First-principles data

[PET-OMat-S (machine-learned potential)] HfCoNiSi3 [R3m]: cell volume V (hexagonal axes) = 262.8 Å³, number of formula units Z = 3, volume per atom = 14.60 Å³
[r2SCAN meta-GGA] trigonal WCs₂O₄ [P3̄m1]: cell volume V = 335.9 Å³, number of formula units Z = 2